## Ti$_{2}$VPd (space group Fm$\bar{3}$m)
DFT (r2SCAN) results
bulk modulus B$_{0}$: 137 GPa

## Ca$_{2}$PdAg (space group P4/mmm)
DFT (r2SCAN) results
bulk modulus B$_{0}$: 49 GPa

## HgZnBeTe3 (space group Imm2)
r2SCAN+rVV10 results
bulk modulus B$_{0}$: 52 GPa

## ordered Ga$_{0.5}$Al$_{0.5}$P (space group C2/m)
GFN1-xTB (tight binding) results
bulk modulus B$_{0}$: 57 GPa

## Rb$_{2}$MgCl$_{4}$ (space group I4/mmm)
r2SCAN+rVV10 results
bulk modulus B$_{0}$: 26 GPa

## pyrochlore Bi$_{2}$Ir$_{2}$O$_{7}$
DFT (r2SCAN) results
bulk modulus B$_{0}$: 205 GPa

## Be2GeS4 (space group I-4)
r2SCAN+rVV10 results
bulk modulus B$_{0}$: 70 GPa

## Fe$_{3}$Ni (space group Cmmm)
DFT (r2SCAN) results
bulk modulus B$_{0}$: 182 GPa